Computed values

| Formula | Symmetry | System | Functional | Remark | Result |
|---|---|---|---|---|---|
| Se1 Si1 Th1 | #139 | - | r²SCAN | - | volume 23.7 Å3/atom |
| Mn5As | Cmmm | - | r²SCAN | - | logarithmic volume derivative of the magnetic moment 0.72; bulk modulus −V(∂P/∂V) 75.2 GPa |
| Si7 Sn3 | #160 | - | r²SCAN | - | Voigt–Reuss–Hill shear modulus 47.97 GPa; E_VRH 118.1 GPa; stiffness matrix element C11 140.8 GPa; stiffness matrix element C12 41.42 GPa; stiffness matrix element C13 33.54 GPa; stiffness matrix element C33 159.6 GPa |
| cubic ZrW₂ (111) on a hexagonal BN (0001) substrate | - | - | r2SCAN+rVV10 | this method failed a lab check: work of separation | ideal work of separation (W_sep) 0.65 J m⁻² |
| Li3 O6 Tc2 | #12 | - | r²SCAN | - | mean Li Bader volume 2.9 Å^3; mean Tc Bader volume 9.9 Å^3; mean O Bader volume 12.9 Å^3 |
| tetradymite-type Sb₂Te₂Se | - | (0001) surface, top layer Te, then Sb, from the bulk band edges | r2SCAN+rVV10 | - | CBM depth below vacuum 4.44 eV |
| WAg5 | R32 | - | EAM (force field) | - | stiffness matrix element C44 28.89 GPa; Poisson's ratio (Voigt–Reuss–Hill average) 0.354; longitudinal acoustic velocity (polycrystalline average) 3.717 km/s; polycrystalline transverse sound velocity 1.768 km/s; θD^el 229.0 K |
| Sr₂PtCmO₆ | #14 | - | HSE06 | - | calculated band gap in one spin channel 4.06 eV |
| Ca2 Ir2 Pt1 | #71 | - | r²SCAN | - | K0 119 GPa |
| As2 Co2 Eu1 | #139 | - | r²SCAN | - | CIELAB lightness 74; CIE 1976 a* coordinate 2; b* 12; CIELAB chroma C* 12 |
| Mg1 Rh1 Si3 | #44 | - | r²SCAN | - | ε1 at 633 nm 2.2; imaginary part of the relative permittivity at 633 nm 27 |
| Ir2 Sb1 Sn1 Sr1 | #129 | (100) surface, 6.6 Å film | r2SCAN+SOC | - | average DOS within approximately ±0.2 eV of the Fermi level 0.595 states/eV per atom |